Q: What does PBE give for trigonal VMnPAs in #156 (remark: another spin order may be lower)?
A: The total spin moment is 1.65 μB/formula unit.